Simulation summary

At the r²SCAN level, AgIrF₅ [#15] shows an E(VB) − E(VB−1) in the spin channel of the valence-band maximum of 0.00 eV. According to r²SCAN, Li₃Mn₂TaS₆ [#12] has an E(VB) − E(VB−1) in the spin channel of the valence-band maximum of 0.47 eV. According to r²SCAN+U+rVV10, Cs2NaCrCl6 [P-3m1] has an E(VB) − E(VB−1) in the spin channel of the valence-band maximum of 0.00 eV. At the r²SCAN level, PbCuVO4(OH) [Pnma] shows an E(VB) − E(VB−1) in the spin channel of the valence-band maximum of 0.00 eV. According to r²SCAN, BaMgF₆ [#12] has an E(VB) − E(VB−1) in the spin channel of the valence-band maximum of 0.02 eV and a ΔE to VB top of opposite spin of 0.03 eV. According to r²SCAN+rVV10, Rb₂Sm₂PaTe₆ [#12] has an E(VB) − E(VB−1) in the spin channel of the valence-band maximum of 1.02 eV and a ΔE to VB top of opposite spin of 0.91 eV. At the r²SCAN+U level, NiZrF₆ [#148] shows an E(VB) − E(VB−1) in the spin channel of the valence-band maximum of 0.00 eV. At the r²SCAN level, CaGd2S2F4 [I4/mmm] shows an E(VB) − E(VB−1) in the spin channel of the valence-band maximum of 0.00 eV.